First-principles data

When Au2S2Sr in I41/amd, #141 is calculated with r²SCAN, the net moment is 0.00 μB/formula unit. When K3SSbSe3 in R3c, #161 is calculated with r2SCAN+rVV10, the net moment is 0.00 μB/formula unit. When AsLuNi in P63/mmc, #194 is calculated with r²SCAN, the net moment is 0.00 μB/formula unit. When Bi3CaO7 in Pnma, #62 is calculated with r²SCAN, the net moment is 0.00 μB/formula unit. We ran r2SCAN+rVV10 on As4Ni3Ti2 in P63mc, #186 and found that its net moment is 0.00 μB/formula unit. We ran GGA-PBEsol on Hf2Ni9Zr in P-3m1, #164 and found that its net moment is 0.00 μB/formula unit. When InSI (indium sulfoiodide) in Pmmn, #59 is calculated with r2SCAN+rVV10, the net moment is 0.00 μB/formula unit. When MgB2Se4 in I-4 is calculated with HSEsol, the net moment is 0.00 μB/formula unit. When PTe2Zr2 in P-3m1, #164 is calculated with r2SCAN+rVV10, the net moment is 0.00 μB/formula unit. When Lu2S4Sr in Cmcm, #63 is calculated with r2SCAN+rVV10, the net moment is 0.00 μB/formula unit. When F7Tl3W in R3m, #160 is calculated with r2SCAN+U, the net moment is 2.00 μB/formula unit. We ran WC on MnN (manganese mononitride) in Fm-3m, #225 (remark: not the ground state) and found that its net moment is 2.61 μB/formula unit.